ZrVSb (space group P-3m1) was studied in r²SCAN, where its largest local moment equals 2.21 μB, its μ_0M equals 0.00 T, its Fermi-level spin polarization magnitude equals 0.0 % and its energy gain of the FM state over the most stable alternative spin configuration equals -27 meV per magnetic atom.
Hg3F5 (space group I4/mmm) was studied in r²SCAN, where its net spin moment equals 0.00 μB per atom.
When KGaO2 (Pbca) is measured, the density is 3.78 g/cm³. Within r²SCAN, KGaO2 (potassium metagallate) (space group Ima2) is found to have a crystallographic density D_x of 3.80 g/cm3, a decomposition energy ΔE_d (compound minus competing phases) of 27 meV/atom and a cohesive energy (E_coh) of 4.36 eV per atom.
Within r²SCAN, Ba2GaBi (space group Amm2) is found to have a crystallographic density D_x of 5.94 g/cm3, a decomposition energy ΔE_d (compound minus competing phases) of 166 meV/atom, a cohesive energy (E_coh) of 3.09 eV per atom and a density of states at the Fermi level of 0.41 per eV per atom.
Within r²SCAN, interstitial H in AcAlO3 (space group Pm-3m) is found to have a binding energy (BE) of one additional H atom of -3.86 eV, a ΔV on adding one H atom of 4.9 Å3 and a ΔM_tot of the cell on adding one H atom of 0.99 μB.
A 2D sheet of rhombohedral dibismuth tritelluride (1-layer-thick film) was studied in r2SCAN+D3(BJ), where its cleavage energy equals 0.32 J m⁻².
Within r²SCAN, HgAlF5 (space group C2/c) is found to have a mean atomic volume of 13.1 Å^3/atom.
Within VASP (HSE06 on PBE+U geometries), Ca in a 800 nm thick Ga14In22N36 layer doped to 4 × 10¹⁷ cm⁻³ is found to have a defect level (VBM = 0) of 0.4554 eV, a log10(τ_SRH) of -9.50 s, a Voc of 0.904 V, a power conversion efficiency of 5.67 % and a decimal logarithm of the dark-current density J_d of -14.8 A/cm².
RuWBr6 (space group P-31m) was studied in r2SCAN+U+rVV10, where its mean atomic volume equals 27.7 Å^3/atom.
La2NiAlO6 (space group C2/m) (double counting: following, kelvin: 600) was studied in PBEsol+DMFT at 600 K, paramagnetic, where its E_g (DMFT, paramagnetic) equals 0.0 eV, its maximum single-axis long-lived local moment of the paramagnetic phase from DMFT equals 1.0 μB and its largest unscreened (instantaneous) local moment along one axis within DMFT equals 1.34 μB.
BiWO3 (space group Pm-3m) was studied in r²SCAN (remark: the magnetic order is undecided), where its net spin moment equals 0.00 μB per atom.
Within r2SCAN+rVV10, ThRhBi (space group Pnma) is found to have a net spin moment of 0.00 μB per atom.